DFT results

hexagonal Ca6Cu6BiSbP4 (space group P-6) was studied in r2SCANh, where its conventional cell volume equals 365.9 Å³ and its number of atoms in the cell equals 18.
hexagonal NbPd3 (space group P63/mmc) was studied in GGA-PBEsol, where its conventional cell volume equals 119.9 Å³ and its number of atoms in the cell equals 8.
monoclinic Ti2Si2O7 (space group C2/m) was studied in HSE06 hybrid DFT, where its conventional cell volume (Z = 2) equals 242.2 Å³ and its volume per atom equals 11.01 Å³.
monoclinic Cs2Co2As2O7 (space group Cm) was studied in PBE+U, where its conventional cell volume (Z = 2) equals 528.3 Å³.
In2Ga3AuSb6 (space group P3m1) was studied in DFT-LDA, where its conventional cell volume (Z = 1) equals 352.8 Å³.
Within HSE06 hybrid DFT, rhombohedral La2ZnHfO6 (space group R-3) is found to have a conventional cell volume (hexagonal axes) of 394.4 Å³ and a number of atoms in the cell of 30.
Within r2SCAN meta-GGA, rhombohedral Ca2Sc2N3 (space group R-3m) is found to have a conventional cell volume (hexagonal axes, Z = 3) of 331.2 Å³.
TiZn2 (space group Fd-3m) was studied in r2SCAN meta-GGA, where its conventional cell volume (24 atoms) equals 355.9 Å³ and its volume per atom equals 14.83 Å³.
Within GGA-PBEsol, TaNbP2 (space group Pmm2) is found to have a conventional cell volume of 124.0 Å³, a number of formula units Z of 2 and a volume per atom of 15.50 Å³.
cubic V3Co (space group Pm-3n) was studied in r2SCAN meta-GGA, where its conventional cell volume equals 98.32 Å³ and its number of formula units Z equals 2.
Sn2BiSbSe5 (space group Cmc21) was studied in r2SCAN meta-GGA, where its conventional cell volume equals 1097 Å³ and its number of formula units Z equals 4.
Li2GeO3 (space group Cc) was studied in rigid-ion Morse (force field), where its conventional cell volume (24 atoms) equals 261.0 Å³.
Within r2SCAN meta-GGA, tetragonal Sc2Ir5SiB2 (space group P4/mbm) is found to have a conventional cell volume (20 atoms) of 262.4 Å³ and a volume per atom of 13.12 Å³.
tetragonal Ni2B (dinickel boride) (space group I4/mcm) was studied in r2SCAN meta-GGA, where its conventional cell volume equals 102.4 Å³, its number of formula units Z equals 4 and its volume per atom equals 8.531 Å³.
Within r2SCAN meta-GGA, monoclinic Mg2TiGeO6 (space group C2/m) is found to have a conventional cell volume (20 atoms) of 188.1 Å³.
rhombohedral MgCu4P2 (space group R-3m) was studied in r2SCAN meta-GGA, where its conventional cell volume (hexagonal axes, Z = 3) equals 286.9 Å³.
Within r2SCAN+D3(BJ)-ATM, orthorhombic Rb2VCl3F (space group Immm) (remark: not the ground state) is found to have a conventional cell volume of 347.0 Å³ and a number of atoms in the cell of 14.
Within DFT-LDA, Sr2PdAl (space group R3m) is found to have a conventional cell volume (hexagonal axes, Z = 3) of 374.0 Å³ and a volume per atom of 31.17 Å³.
ZnTe (space group P6422) was studied in PBE+D3(BJ), where its conventional cell volume (Z = 3) equals 153.5 Å³ and its volume per atom equals 25.58 Å³.
tetragonal VSb2 (vanadium diantimonide) (space group I4/mcm) was studied in DFT-LDA, where its conventional cell volume (Z = 4) equals 228.6 Å³.
Within r2SCAN+rVV10, orthorhombic CuAlSeS (space group I212121) is found to have a conventional cell volume of 315.4 Å³ and a number of atoms in the cell of 16.
Within GFN1-xTB (tight binding), MoPtS4 (space group P-6m2) (remark: doubtful: it relaxed to a cell whose proportions differ from the given one's by over 8%) is found to have a conventional cell volume of 103.0 Å³ and a number of formula units Z of 1.
Within r2SCAN meta-GGA, orthorhombic HfPtSi2 (space group Pmn21) is found to have a conventional cell volume (8 atoms) of 123.2 Å³ and a volume per atom of 15.40 Å³.
Within GGA-PBEsol, tetragonal MgCdSi2As4 (space group I-4) is found to have a conventional cell volume of 376.9 Å³ and a number of formula units Z of 2.